First-principles data

Mn-Co-In compound MnCo$_2$In$_3$ (space group P4/mmm, #123) / MACE-MPA-0 (machine-learned potential) / unit-cell volume 96.74 Å³ / number of atoms in the cell 6
Fe-Pt-Ni compound FePtNi$_4$ (space group P2/m, #10) / PBEsol / cell volume V 68.68 Å³ / number of atoms in the cell 6
ScAl2GaO6 (space group R3) / PBE / unit cell volume (hexagonal axes) 296.1 Å³ / number of formula units Z 3
Ga$_4$Al$_3$N$_7$ (gallium aluminum nitride) (space group R3m, #160) / PET-OMat-S (machine-learned potential) / volume of the conventional unit cell (hexagonal axes, Z = 3) 473.6 Å³
Hf-Ni-Cu-Ga compound Hf$_2$NiCu$_3$Ga$_2$ (space group P3m1, #156) / r²SCAN+rVV10 / cell volume V (Z = 1) 116.1 Å³ / volume per atom 14.51 Å³
Y-Fe-Al compound YFe$_9$Al$_2$ (space group P4/mbm, #127) / r²SCAN / conventional cell volume 333.4 Å³ / number of formula units Z 2
face-centered cubic Ag / GFN1-xTB (tight binding) / unit cell volume 75.71 Å³ / number of atoms in the cell 4
Fe-Co compound Fe$_2$Co$_3$ (space group I4/mmm, #139) / PBEsol / unit cell volume 108.4 Å³ / number of formula units Z 2
RbCuThSeS$_2$ (space group Cmcm, #63) / r²SCAN / conventional cell volume (Z = 4) 670.8 Å³
CdZnS2 (space group P3m1) / PET-OMAD-S (machine-learned potential) / conventional cell volume 87.60 Å³ / number of formula units Z 1
MAX-phase Nb$_2$CGe / PBEsol / conventional cell volume (Z = 2) 112.2 Å³
ordered Y$_3$CdAl$_{0.5}$Ga$_{0.5}$S$_7$ (space group P3, #143) / LDA / conventional cell volume (24 atoms) 475.5 Å³
rock salt InP / LDA / cell volume V (Z = 4) 158.5 Å³
CuAsSe3 (space group P-31m) / r²SCAN / unit cell volume (Z = 2) 237.3 Å³ / volume per atom 23.73 Å³
ZnGa$_2$GeN$_4$ (space group I-42m, #121) / r²SCAN / unit cell volume (Z = 2) 182.3 Å³
C$_2$Cl$_4$N$_3$P (space group Cmcm, #63) / HSE06+D3 / cell volume V 822.3 Å³ / number of formula units Z 4
MnNi2Zn4 (space group R-3m) / GAM / cell volume (hexagonal axes) 287.7 Å³ / number of atoms in the cell 21
Ba-Cu-Zn compound BaCu$_4$Zn$_9$ (space group I4/mcm, #140) / r²SCAN / unit cell volume (56 atoms) 865.8 Å³
CaV2O6 (space group P-31m) / HSE06 / unit cell volume (Z = 1) 105.8 Å³ / volume per atom 11.76 Å³
cubic GaAs / PET-OMAD-S (machine-learned potential) / cell volume V 181.7 Å³ / number of formula units Z 4
AuGaSeTe (space group P-6m2, #187) / PBE+D3 / unit-cell volume 228.9 Å³ / number of formula units Z 2
Nb2MoBe2C4 (space group R-3m) / r²SCAN / conventional cell volume (hexagonal axes) 259.5 Å³ / number of formula units Z 3 / volume per atom 9.610 Å³
Cu2Ge2Te3 (space group R-3m) / HSE06 / unit cell volume (hexagonal axes, 21 atoms) 493.1 Å³
Pt-Pd-Ni compound PtPdNi$_6$ (space group Pmm2, #25) / EAM (force field) / cell volume V 93.74 Å³ / number of formula units Z 1
Ga$_3$N$_2$Sb (space group Cm, #8) / HSE12 / volume of the unit cell (24 atoms) 386.5 Å³ / volume per atom 16.10 Å³
cubic perovskite BaMoO3 (space group Pm-3m) / MACE-MPA-0 (machine-learned potential) / cell volume V 71.53 Å³ / number of formula units Z 1
PbGe4C (space group P3m1) / SCAN / volume of the unit cell 121.9 Å³ / number of atoms in the cell 6
RhPt8 (space group I4/mmm) / r²SCAN / unit cell volume (Z = 2) 272.1 Å³ / volume per atom 15.12 Å³
Ag-Cd compound Ag$_3$Cd (space group Pm-3m, #221) / PET-OMAD-S (machine-learned potential) / conventional cell volume (Z = 1) 69.24 Å³
Bi2S3 (space group R-3m) / r²SCAN / cell volume V (hexagonal axes, Z = 3) 409.5 Å³ / volume per atom 27.30 Å³
Cs2AgBiF6 (space group I4/m) / r²SCAN+rVV10 / volume of the conventional unit cell (20 atoms) 400.2 Å³
Lu-Au compound LuAu$_2$ (space group I4/mmm, #139) / MACE-MPA-0 (machine-learned potential) / unit cell volume 121.1 Å³ / number of formula units Z 2